DFT results

Crystal & Space group & Method & Result \\
\hline
Na2MgNpSe4 & P2/m & r²SCAN & conduction-band density-of-states effective mass 8.5 m0; effective density of states at the conduction band edge at 300 K 6.2e+20 cm⁻³; spacing of the two lowest conduction bands in the spin channel of the CBM 0.00 eV; effective mass of holes 1.7 m0; m*$_{DOS}$,h 3.0 m0; hole effective density of states (Nv) at 300 K 1.3e+20 cm⁻³ \\
Cs$_{3}$SrCa$_{2}$F$_{9}$ & No. 164 & r²SCAN & conduction-band density-of-states effective mass 0.46 m0; effective density of states at the conduction band edge at 300 K 7.8e+18 cm⁻³; energy separation between the two lowest conduction bands 0.89 eV; effective mass of holes 9.5 m0; m*$_{DOS}$,h 24 m0; hole effective density of states (Nv) at 300 K 3e+21 cm⁻³ \\
Li4PbMnO6 & C2 & r2SCAN+U & conduction-band density-of-states effective mass 4.6 m0; effective density of states at the conduction band edge at 300 K 2.5e+20 cm⁻³; spacing of the two lowest conduction bands in the spin channel of the CBM 0.06 eV; effective mass of holes 2.7 m0; m*$_{DOS}$,h 4.2 m0; hole effective density of states (Nv) at 300 K 2.2e+20 cm⁻³ \\
CdBeSe2 & Pmn21 & r²SCAN & conduction-band density-of-states effective mass 0.19 m0; effective density of states at the conduction band edge at 300 K 2.1e+18 cm⁻³; energy separation between the two lowest conduction bands 0.43 eV; effective mass of holes 0.71 m0; m*$_{DOS}$,h 1.6 m0; hole effective density of states (Nv) at 300 K 5e+19 cm⁻³ \\
terbium metaborate (TbB$_{3}$O$_{6}$) & No. 15 & r²SCAN & conduction-band density-of-states effective mass 6.1 m0; effective density of states at the conduction band edge at 300 K 3.8e+20 cm⁻³; energy separation between the two lowest conduction bands 0.25 eV; effective mass of holes 2.2 m0; m*$_{DOS}$,h 3.5 m0; hole effective density of states (Nv) at 300 K 1.6e+20 cm⁻³ \\
niobium dioxyfluoride (NbO$_{2}$F) & No. 2 & r²SCAN & conduction-band density-of-states effective mass 2.2 m0; effective density of states at the conduction band edge at 300 K 8.4e+19 cm⁻³; energy separation between the two lowest conduction bands 0.15 eV; effective mass of holes 2.4 m0; m*$_{DOS}$,h 5.6 m0; hole effective density of states (Nv) at 300 K 3.3e+20 cm⁻³ \\
Cs2RbPuO5 & Immm & r²SCAN & conduction-band density-of-states effective mass 15 m0; effective density of states at the conduction band edge at 300 K 1.4e+21 cm⁻³; spacing of the two lowest conduction bands in the spin channel of the CBM 0.00 eV; effective mass of holes 3.3 m0; m*$_{DOS}$,h 4.9 m0; hole effective density of states (Nv) at 300 K 2.7e+20 cm⁻³ \\
PbY2NpO8 & Cmmm & r²SCAN & conduction-band density-of-states effective mass 1.5 m0; effective density of states at the conduction band edge at 300 K 4.5e+19 cm⁻³; spacing of the two lowest conduction bands in the spin channel of the CBM 0.39 eV; m*$_{DOS}$,h 24 m0; hole effective density of states (Nv) at 300 K 2.9e+21 cm⁻³; energy offset ΔE to the next same-spin valence band 0.55 eV \\